DFT results

According to r²SCAN+D3(BJ)-ATM, NbOClBr2 in C2 has a unit cell volume (20 atoms) of 510.6 Å³ and a volume per atom of 25.53 Å³.

At the r²SCAN+rVV10 level, Tl<sub>2</sub>Ti(BO<sub>3</sub>)<sub>2</sub> in R-3m, #166 shows a conventional cell volume (hexagonal axes) of 433.9 Å³ and a number of formula units Z of 3.

According to GGA-PBEsol, MnFe6 in C2/m (remark: doubtful) has a volume of the conventional unit cell (Z = 2) of 140.9 Å³.

At the r²SCAN level, Ag<sub>2</sub>CuZn<sub>3</sub> in Cmmm, #65 shows a unit cell volume (24 atoms) of 348.4 Å³.

At the HSE level, CaSnS<sub>3</sub> in R-3c, #167 shows a unit cell volume (hexagonal axes, 30 atoms) of 687.5 Å³.

At the r²SCAN level, Mg<sub>9</sub>AgSi<sub>5</sub> in I-4, #82 shows a conventional cell volume (30 atoms) of 627.9 Å³.

At the r²SCAN+U+rVV10 level, HgVSbI<sub>6</sub> in P312, #149 shows a conventional cell volume (Z = 1) of 339.4 Å³.

At the PET-OMat-S (machine-learned potential) level, PtCo3Ge2Si2 in Pm shows a cell volume V (8 atoms) of 107.5 Å³.

At the GGA-PBEsol level, Pb<sub>2</sub>HfTiO<sub>6</sub> in P4/mmm, #123 shows a cell volume (10 atoms) of 130.5 Å³.

At the PBE+D3(BJ) level, rock-salt NaCl in Fm-3m shows a volume of the unit cell (Z = 4) of 176.5 Å³.

At the r²SCAN level, Na<sub>3</sub>InO<sub>3</sub> in P-1, #2 shows a cell volume V (14 atoms) of 212.4 Å³.

According to PET-OMAD-S+D3(BJ) (machine-learned potential), Mg<sub>4</sub>H<sub>2</sub>O<sub>5</sub> in P-3m1, #164 has a volume of the unit cell of 91.44 Å³ and a number of formula units Z of 1.

At the GFN1-xTB (tight binding) level, SiSn in R-3m shows a cell volume V (hexagonal axes) of 317.8 Å³, a number of formula units Z of 6 and a volume per atom of 26.48 Å³.

According to r²SCAN, LiCaH3 in Pm-3m has a unit cell volume (5 atoms) of 47.00 Å³.

At the r²SCAN+rVV10 level, HgGa<sub>4</sub>As<sub>4</sub>Se in R3m, #160 shows a unit cell volume (hexagonal axes, Z = 3) of 707.7 Å³.

At the r²SCAN level, CeNbN3 in P21/m shows a unit cell volume of 155.9 Å³ and a number of formula units Z of 2.

According to SevenNet-l3i5 (machine-learned potential), orthorhombic Zn2Cd2SSeTe2 in Amm2, no. 38 has a cell volume of 458.3 Å³ and a number of atoms in the cell of 16.

According to r²SCAN, BaIrIn<sub>2</sub> in Cmcm, #63 has a cell volume (Z = 4) of 421.4 Å³.

At the r²SCAN level, NaCa<sub>3</sub>Zn<sub>2</sub> in P4mm, #99 shows a unit cell volume of 177.6 Å³ and a number of formula units Z of 1.

At the LDA level, CaRuIrAs<sub>2</sub> in I-4m2, #119 shows a cell volume V (10 atoms) of 177.3 Å³ and a volume per atom of 17.73 Å³.

At the r²SCAN level, SrCuRuO6 in C2 shows a cell volume of 240.3 Å³ and a number of atoms in the cell of 18.

At the r²SCAN level, Pr<sub>2</sub>Zn<sub>6</sub>Si<sub>3</sub> in P-62m, #189 shows a volume of the conventional unit cell (Z = 1) of 199.9 Å³.

At the SevenNet-0 (machine-learned potential) level, GaAlO<sub>3</sub> in I4/mcm, #140 shows a unit cell volume of 198.1 Å³ and a number of atoms in the cell of 20.

According to r²SCAN, NbAl in Fd-3m has a unit cell volume (16 atoms) of 267.0 Å³ and a volume per atom of 16.68 Å³.

According to PET-OMAD-S (machine-learned potential), MgCd<sub>3</sub>SeTe<sub>3</sub> in R3m, #160 has a unit-cell volume (hexagonal axes) of 774.2 Å³, a number of formula units Z of 3 and a volume per atom of 32.26 Å³.

At the PET-MAD (a learned potential that was trained on r²SCAN), at its own relaxed structure and not DFT's level, RbBO<sub>2</sub> in R-3c, #167 shows a unit cell volume (hexagonal axes) of 1158 Å³, a number of atoms in the cell of 72 and a volume per atom of 16.09 Å³.

According to r²SCAN+rVV10, tetragonal AgBe2AlTe4 in I-4, no. 82 has a unit cell volume of 415.8 Å³ and a number of formula units Z of 2.

According to r²SCAN, Hf<sub>3</sub>NiSi<sub>4</sub> in Pm, #6 has a unit-cell volume (Z = 1) of 129.1 Å³.

At the MACE-MPA-0 (machine-learned potential) level, rhombohedral Sr2LaRuO6 in R-3, no. 148 (remark: not the ground state) shows a cell volume V (hexagonal axes, 30 atoms) of 453.6 Å³.

According to r²SCAN+rVV10, Sr2BC2N2(CN) in Cm has a unit cell volume of 282.1 Å³ and a number of formula units Z of 2.

At the r²SCAN level, TaRhAs in Pnma, #62 shows a cell volume V (12 atoms) of 183.7 Å³ and a volume per atom of 15.31 Å³.

According to PET-OMat-S (machine-learned potential), HfMo2Si6 in C222 has a unit cell volume of 257.6 Å³ and a number of formula units Z of 2.